First-principles data

Formula, Space group, Theory, Result
AlBN2, "P3m1, No. 156", r²SCAN+rVV10, unit cell volume (12 atoms) 98.04 Å³
Al2SnI6, "R3, No. 146", HSE06+D3, "cell volume V (hexagonal axes, 27 atoms) 1169 Å³"
W2Tc5Ge2, "I4/mmm, No. 139", GGA-PBEsol, unit cell volume (Z = 2) 257.0 Å³
W4NbMo5, P4/mmm, GGA-PBEsol, unit cell volume (Z = 1) 156.5 Å³; volume per atom 15.65 Å³